Computed values

| compound | space group | system | method | effective plasma frequency ω_p from the DMFT optical spectral weight below 0.5 eV [eV] |
|---|---|---|---|---|
| LiCa2NiN2 | Pmmm, No. 47 | double counting: following, bands: r2scan, kelvin: 600, wavelength: 5000 | r2SCAN+DMFT at 600 K with no U on the anions, paramagnetic, from the conductivity under 0.5 eV | 2.55 |